## HfTiVN$_3$ (P3m1), -1.6% biaxial strain in the (0001) plane
HSE06 results
cell volume per atom: 9.7 Å³/atom

## PbAs$_2$O$_6$ (P$\bar{3}$1m), thallium at the lead position, in the growth that favours it most
r²SCAN with HSE06 band edges results
formation energy in the +1 charge state with the Fermi level at the valence band maximum: -0.32 eV
formation energy in the 0 charge state with the Fermi level at the valence band maximum: 0.69 eV
formation energy in the -1 charge state with the Fermi level at the valence band maximum: 2.12 eV

## BaF$_2$(110)/RuSb$_2$(110) junction
r²SCAN+rVV10 with HSE06 band edges results
E$_v$(BaF$_2$) - E$_v$(RuSb$_2$): -4.58 eV
E$_c$(BaF$_2$) - E$_c$(RuSb$_2$): 3.73 eV

## CaYAlO$_4$ (I4mm), (100) surface
r2SCAN results
γ$_{surf}$: 1.39 J/m²